r2SCAN gives trigonal CaZnAsI (P-3m1) a me* of 0.16 m_e.

r²SCAN+U gives triclinic Cr4O3(AsO4)2 (P-1) a crystallographic density Dx of 4.90 g/cc.

HSE06 predicts that tetragonal LiCuIn2S4 (I-4) has a ΔEf of -0.9 eV per atom.

r2SCAN gives tetragonal ordered PdHg0.5Zn0.5 (I4/mmm) a volume per atom of 16 Å^3/atom.

PET-OMAD-S (machine-learned potential) gives rhombohedral ordered Ta0.625Nb0.375C (R3m) (remark: without LO-TO splitting) a maximum zone-center phonon frequency (no LO-TO splitting) of 691 cm^-1.

r2SCAN gives tetragonal MgTi2CrPt4 (I4/mmm) a crystallographic density Dx of 13.03 g/cc, an energy above the convex hull of competing phases of 80 meV/atom, a cohesive energy of the solid of 5.45 eV per atom and an electronic DOS g(EF) of 0.53 per eV per atom.

PBE predicts that tetragonal CrMnPt2 (I4/mmm) has a maximum atomic magnetic moment μ_max of 3.51 μB, a magnetization of 0.00 T and an absolute value of the spin polarization at EF of 0.0 %.

PBE predicts that cubic NiGaSi (F-43m) (wavelength: 532, thickness: 10) has a minimum plasma frequency over polarization directions of 7.41 eV, a reflectance at 532 nm of 54 %, a Q_LSP (−ε′/ε″) at 532 nm of 0.00, a L* value of 75, a color coordinate a* of -6 and a b* value of -17.

PBEsol predicts that hexagonal PdBi (P63/mmc) has an electron-phonon-coupling-weighted log-average phonon energy of 8.1 meV, a London penetration depth λL in the clean limit of 34 nm, a superconducting coherence length in the clean limit of 1990 nm and a λ × mean-squared phonon energy of 48 meV².

r²SCAN+rVV10 gives cubic CsTlSnCl6 (F-43m) a me* of 0.49 m_e.

PET-OMAD-S (machine-learned potential) predicts that cubic Zn4SO3 (P-43m) has an isotropic shear modulus μ (Hill approximation) of 32.83 GPa, a VRH-averaged elastic modulus E of 90.23 GPa, a maximum zone-centre phonon frequency ω_max of the modelled cell of 466.3 cm^-1, a formation energy referenced to the F-43m phases of ZnS and ZnO of 70.35 meV/atom, a Voigt-Reuss-Hill Poisson ratio ν_VRH of 0.374 and a longitudinal wave velocity of the polycrystalline aggregate of 5.554 km s⁻¹.

r2SCAN gives orthorhombic TlBH4 (Pnma) a ΔEf of -0.1 eV per atom.

r2SCAN predicts that hexagonal Na3Sb (P63/mmc) (+2% biaxial strain in the (0001) plane) has a direction-averaged hole mass mh (harmonic mean) of 0.340 m_e, a strain energy of 3.572 meV/atom and an average in-plane stress (tensile positive) of 1.043 GPa.

r²SCAN+rVV10 gives hexagonal Cs3Be2I7 (P63) a volume per atom of 46 Å^3/atom.

r²SCAN+rVV10 gives a free-standing 2D crystal of VOCl (+2% biaxial strain in its plane) a valence band maximum below the vacuum level of 5.9 eV.

r²SCAN+rVV10, for the best-conducting or the mean polarisation predicts that CaAuIn2 (Cmcm) has an energy of the first plasmon for the polarisation of highest conductivity or averaged over polarisations of 11.54 eV.

PBEsol gives trigonal CoRh2Al3 (P-3m1) a crystallographic density Dx of 7.611 g/cc, a mean NN distance of 2.507 Å, an a-axis length of 4.137 Å, a lattice constant c of 5.088 Å, an average distance from Co to its 8 nearest neighbors of 2.527 Å and an average distance from Rh to its 8 nearest neighbors of 2.542 Å.

r2SCAN gives orthorhombic Ba3Si3F2 (Cmcm) a volume per atom of 26 Å^3/atom.

r²SCAN+rVV10 gives cubic Mg4As2S (Fd-3m) a volume per atom of 23 Å^3/atom.

r2SCAN predicts that cubic SrHg2GeF6 (Fm-3m) has an effective mass of the large electron polaron of 0.970 m_e, an electron Fröhlich coupling constant α of 3.37, a large electron polaron binding energy of 110.6 meV, a Fröhlich αh of 9.00, a mode-averaged longitudinal polar-optical phonon energy of 31 meV and an optical dielectric constant entering the Fröhlich polaron model of 3.14.

r2SCAN predicts that trigonal LuAlF6 (P312) has an electronic part of the relative permittivity (εel) of 2.12, a frequency of the lowest Γ-point optical mode of 101 cm^-1 and a top of the phonon spectrum at Γ with the LO–TO correction applied of 716 cm^-1.

HSEsol predicts that trigonal LiYP2Se6 (P-31c) has a ΔEf of -0.9 eV per atom.

r2SCAN predicts that hexagonal LiCaSb (P63/mmc) has a calculated VBM–CBM gap of 0.8 eV.

r2SCAN gives L12 ScAl3 (Pm-3m) (at 2.5 GPa) an electron-phonon resistivity at 300 K of 6 micro-ohm cm.